Simulation summary

With r²SCAN, we obtain for lanthanum hafnium platinum germanide (La$_2$HfPt$_4$Ge$_3$) in P$\bar{4}$m2, #115 an average net Bader charge per La atom of 1.61 e, an average net Bader charge per Hf atom of 1.61 e, an average net Bader charge per Pt atom of -1.30 e and an average net Bader charge per Ge atom of 0.12 e. With r²SCAN, we obtain for the Pd-Cu-Ga compound Pd$_8$CuGa$_2$ in Immm, #71 an unscreened free-carrier plasma energy ħω_p of 4.14 eV, a plasmonic figure of merit −ε′/ε″ at 633 nm of 0.42, a fraction of incident sunlight absorbed by an opaque specimen of 35 %, a visible transmittance T$_{vis}$ at a film thickness of 10 nm of 24 %, a spectral width of the hyperbolic regime of 0.00 eV and a mean interband ε″ (800–2500 nm) of 47. Calculations on amorphous Si59Y41 oxynitride with 8% N with a learned potential yield a volumetric mass density of 3.609 g/cm³, an atomic density of 73.728 atoms/nm³ and a mean coordination of the cations of 5.059. With r²SCAN+U, we obtain for CoSn(BO3)2 in R-3 (at 600 K) a phononic part of the thermal conductivity for heat flow along the crystallographic a axis of 7.8 W/m-K, a lattice thermal conductivity along the b axis of 7.8 W/m-K and a lattice thermal conductivity along the c axis of 5.9 W/m-K. With HSE06, we obtain for a (01$\bar{1}$2)-oriented alpha-lithium aluminum hexahydride surface (terminated by LiH$_2$ over Li, from the bulk band edges) a surface electron affinity of 0.78 eV. With r²SCAN+U, we obtain for AmVSiO5 in P-1 a ΔE$_{hull}$ of 0.0 meV atom⁻¹, a ρ$_{calc}$ of 7.01 g/cm³ and a DFT+SOC formation energy of -3.077 eV atom⁻¹. With r²SCAN, we obtain for the (0001) surface of Ti2GeC MAX phase in P63/mmc a surface energy of 2.63 J/m2. With r²SCAN, we obtain for zirconium iron nickel silicide (ZrFeNiSi$_2$) in I$\bar{4}$m2, #119 a MFA critical temperature T$_c$ of 184 K, a θ$_{CW}$ of -307 K, a magnon bandwidth of 126 meV and a maximum magnon velocity v$_{max}$ of 62 km s⁻¹. With r²SCAN with HSE06 band edges, we obtain for a Cl substitutional on O in orthorhombic lanthanum lutetium oxide (4c site (0.45, 0.25, 0.62), most favorable growth conditions for this defect) a formation energy E$_f$ of the defect with charge +1 for a Fermi level at the top of the valence band of -2.06 eV, a formation energy E$_f$ of the defect with charge 0 for a Fermi level at the top of the valence band of 4.22 eV and a formation energy E$_f$ of the defect with charge -1 for a Fermi level at the top of the valence band of 9.22 eV. With OFR2, we obtain for V$_2$W$_3$C$_2$N$_3$ in P$\bar{6}$m2, #187 an average volume per atom of 9.7 Å³/atom. Calculations on ordered FeI$_{2.5}$Br$_{0.5}$ in P1, #1 with r²SCAN+U+rVV10 yield a 3d-projected electron count per Fe site in the occupied bands of 6.1, a barycentre of the filled part of the Fe 3d band referenced to the valence band edge E$_v$ of -5.56 eV, a 5p-projected electron count per I site in the occupied bands of 5.3, a barycentre of the filled part of the I 5p band referenced to the valence band edge E$_v$ of -1.67 eV, a 4p-projected electron count per Br site in the occupied bands of 5.5 and a barycentre of the filled part of the Br 4p band referenced to the valence band edge E$_v$ of -1.84 eV. Calculations on the La-Fe-Co compound La$_2$FeCo$_3$ in Cm, #8 with r²SCAN yield a theoretical band gap E$_g$ of 0.00 eV. Calculations on the Zn-Ga-Al compound Zn$_2$GaAl$_6$ in C2/m, #12 with r²SCAN yield a 3d-projected electron count per Zn site in the occupied bands of 9.9, a DOS-weighted average of E − E$_F$ over occupied Zn 3d states of -7.90 eV, a 4s-projected electron count per Ga site in the occupied bands of 1.2, a DOS-weighted average of E − E$_F$ over occupied Ga 4s states of -6.10 eV, a 4p-projected electron count per Ga site in the occupied bands of 2.3 and a DOS-weighted average of E − E$_F$ over occupied Ga 4p states of -4.04 eV. Calculations on a (001)-oriented tristrontium aluminate surface in I4/mmm, #139 (terminated by O over Sr) with r²SCAN yield an average surface stress (f$_{xx}$ + f$_{yy}$)/2 (positive in tension) of 1.7 N/m. Calculations on BaCaZn in I4mm with HISS+SOC yield a theoretical band gap E$_g$ of 0.00 eV. With r²SCAN, we obtain for Sr$_3$HfGe$_2$O$_9$ in P$\bar{3}$m1, #164 a Pugh ratio (K/G) of 1.53, a longitudinal sound velocity of 7.11 km s⁻¹, a sound velocity v$_T$ (shear mode) of 4.20 km s⁻¹, an average sound speed v$_{avg}$ of 4.65 km s⁻¹, a T$_{Debye}$ of 606 K and a κ$_{min}$ of 1.7 W/m-K. Calculations on germanium tetrafluoride in I$\bar{4}$3m, #217 with vdW-DF-cx yield a lowest optical-branch frequency at the BZ center (negative for an imaginary mode) of 112.4 cm^-1. Calculations on europium oxide (EuO$_2$) in C2/m, #12 with r²SCAN yield a conduction-band effective mass of 14.00 m_e. With r²SCAN, we obtain for the Zr-Zn-Ga compound Zr$_3$Zn$_4$Ga$_2$ in C2/m, #12 a mean interband ε″ (800–2500 nm) of 22. Calculations on Sc4BAs2 in I4/mmm with optB88-vdW yield a density of states within about 0.2 eV of the Fermi energy of 0.638 states/eV per atom. Calculations on palladium selenide (Pd$_3$Se$_4$) in C2/m, #12 ([100] axis strained by -1.5%, remaining dimensions unchanged) with GAM yield a theoretical band gap E$_g$ of 0.00 eV. With r²SCAN, we obtain for the Cr-Pd-Au compound CrPd$_8$Au$_2$ in C2/m, #12 a DOS(E$_F$) of 1.10 per eV per atom. With PBEsol, we obtain for radium strontium calcium bromide (Ra$_2$SrCaBr$_8$) in C2/m, #12 (+1% [010] uniaxial strain) a lowest optical-branch frequency at the BZ center (negative for an imaginary mode) of 21.65 cm^-1, an ε$_∞$ (isotropic average) of 3.458 and a polarization-averaged long-wavelength refractive index of 1.860. With r²SCAN, we obtain for K4PuO5 in P-1 a μ_Pu of 2.03 μ_B. Calculations on Y$_2$VO$_4$(AsO$_4$) in I$\bar{4}$m2, #119 with r²SCAN+U yield an average volume per atom of 13.2 Å³/atom. Calculations on NaGaSiO$_4$ in P6$_3$, #173 with r²SCAN yield a frequency of the highest polar LO mode of 1038 cm^-1. With HSE06, we obtain for strontium copper hydride (Sr$_2$CuH$_6$) in P$\bar{3}$m1, #164 a density of states within about 0.2 eV of the Fermi energy of 0.148 states/eV per atom. With r²SCAN, we obtain for a (010)-oriented Cu$_2$GeO$_3$ surface in Cc, #9 (film 15.9 angstroms in thickness) (remark: doubtful: the cells may differ in a second way, such as a distortion that only some of them made, so their differences needn't come from the stated change) a surface energy of 0.67 J/m2. With r²SCAN+U, we obtain for Na$_2$Cu$_2$PoO$_6$ in C2/m, #12 a principal component of the electric field gradient at the sodium site of -0.85 ×10²¹ V/m², a Na-site field-gradient asymmetry parameter of 0.99, a Na NQCC (absolute value) of 2.15 MHz, a maximum sodium nuclear quadrupole resonance (NQR) frequency of 1.24 MHz, a principal component of the electric field gradient at the copper site of -13.7 ×10²¹ V/m² and a Cu-site field-gradient asymmetry parameter of 0.14. With r²SCAN, we obtain for magnesium cadmium zinc sulfide (Mg$_2$CdZnS$_4$) in P3m1, #156 (P3m1 configuration, 40% heteroatomic pairs) an average volume per atom of 22.5 Å³/atom. With r²SCAN, we obtain for the Ca-Y-Pd compound Ca$_3$YPd$_8$ in R3m, #160 a real relative permittivity (n² − k²) at 633 nm of -5.5 and an Im(ε) at 633 nm of 17. With r²SCAN, we obtain for the Nb-In-Sn compound Nb$_{12}$InSn$_3$ in Pmmm, #47 a ρλ figure of merit along the worst transport axis of 12.1 ×10⁻¹⁶ Ω m² and a transport spin polarisation of -14 %.